{"compound": "NaEu(C2O4)(SO3)·3H2O(0 0 1) surface", "space_group": "P-1", "system": "C-terminated, with OH beneath, from the bulk band edges", "method": "r2SCAN+rVV10", "surface electron affinity [eV]": 3.88}
{"compound": "NbMnGa2", "space_group": "P4/mmm", "method": "r2SCAN", "permittivity at 633 nm (ε1)": -1.3, "permittivity at 633 nm (ε2)": 22}
{"compound": "ordered Sn0.6Si0.4", "space_group": "Imm2", "method": "GFN1-xTB (tight binding)", "volume [Å³/atom]": 28.5}
{"compound": "MgCdZn4S6", "space_group": "Cm", "method": "vdW-DF-C09", "hole mass (harmonic mean over directions) [m_e]": 0.484}
{"compound": "polar orthorhombic ZrO2", "system": "N_i center", "method": "SCAN", "volume that one added N atom takes up [Å³]": 6.4, "change of the cell's net moment with one N atom added [μB]": 0.00}
{"compound": "corundum Al2O3", "system": "diffusion of the Cl_O-V_O complex, 3+ charge state", "method": "CCSD(T) embedded in RPA+", "remark": "this method missed its lab check", "migration barrier (in all three dimensions) [eV]": 2.31}
{"compound": "RbY5Se8", "space_group": "C2/m", "method": "r2SCAN+rVV10", "hole mass (along b) [m_e]": 1.0, "hole mass (at 10° from [10−1]) [m_e]": 1.1, "hole mass (at 31° from [101]) [m_e]": 1.9}
{"compound": "Ca4Pd3Au", "space_group": "Pmm2", "method": "r2SCAN", "volume [Å³/atom]": 23.7}